First-principles data

formula	space group	functional	result
CaYIn2Te4	P2/m	r2SCAN+rVV10	resistivity times mean free path along worst axis 75.9 ×10⁻¹⁶ Ω m²
Sr2Cu2In3	C2/m	r²SCAN	resistivity times mean free path along worst axis 28.8 ×10⁻¹⁶ Ω m²
V2ZnC	P6_3/mmc	r²SCAN	resistivity times mean free path along worst axis 28.2 ×10⁻¹⁶ Ω m²
Fe3Zn10	Fmm2	r²SCAN	resistivity times mean free path along worst axis 25.3 ×10⁻¹⁶ Ω m²; spin polarisation of current 86 %
Sc5Ag2	Ibam	r²SCAN	resistivity times mean free path along worst axis 50.5 ×10⁻¹⁶ Ω m²; spin polarisation of current 19 %
Sc3Zr3RhTe2	P-62m	r²SCAN	resistivity times mean free path along worst axis 70.7 ×10⁻¹⁶ Ω m²; spin polarisation of current 15 %
Hf3V8Mo	P3m1	r²SCAN	resistivity times mean free path along worst axis 15.8 ×10⁻¹⁶ Ω m²
MnCu6Au5	Immm	r²SCAN	resistivity times mean free path along worst axis 10.7 ×10⁻¹⁶ Ω m²; spin polarisation of current 40 %
La3Au8Al3	C2/m	r²SCAN	resistivity times mean free path along worst axis 32.1 ×10⁻¹⁶ Ω m²
Sc3RuPd2	P4/mmm	r²SCAN	resistivity times mean free path along worst axis 15.0 ×10⁻¹⁶ Ω m²
ScHfRu	Amm2	r²SCAN	resistivity times mean free path along worst axis 24.4 ×10⁻¹⁶ Ω m²
Mg6Pt2Sn	Immm	r²SCAN	resistivity times mean free path along worst axis 22.9 ×10⁻¹⁶ Ω m²
Ca8Pd2Au	Cm	r²SCAN	resistivity times mean free path along worst axis 29.3 ×10⁻¹⁶ Ω m²
Sc2Ni17	R-3m	r²SCAN	resistivity times mean free path along worst axis 14.2 ×10⁻¹⁶ Ω m²; spin polarisation of current 49 %
La2PdPt4Sb3	P-4m2	r²SCAN	resistivity times mean free path along worst axis 67.5 ×10⁻¹⁶ Ω m²
HfTa5C4	C2/m	r²SCAN	resistivity times mean free path along worst axis 39.4 ×10⁻¹⁶ Ω m²
BaPdAl3	I4mm	r²SCAN	resistivity times mean free path along worst axis 20.3 ×10⁻¹⁶ Ω m²
La3RhAu	Cmcm	r²SCAN	resistivity times mean free path along worst axis 24.1 ×10⁻¹⁶ Ω m²
NbCuGa	Amm2	r²SCAN	resistivity times mean free path along worst axis 25.4 ×10⁻¹⁶ Ω m²
Pt2RhGa	P4/mmm	r²SCAN	resistivity times mean free path along worst axis 9.57 ×10⁻¹⁶ Ω m²
In6Bi	R-3	r²SCAN	resistivity times mean free path along worst axis 10.1 ×10⁻¹⁶ Ω m²
Ti3TaGe2C2	P3m1	r²SCAN	resistivity times mean free path along worst axis 20.5 ×10⁻¹⁶ Ω m²
Ca2Pd7Si4	Pmn21	r²SCAN	resistivity times mean free path along worst axis 37.7 ×10⁻¹⁶ Ω m²
NbFeAl2	P4/mmm	r²SCAN	resistivity times mean free path along worst axis 24.7 ×10⁻¹⁶ Ω m²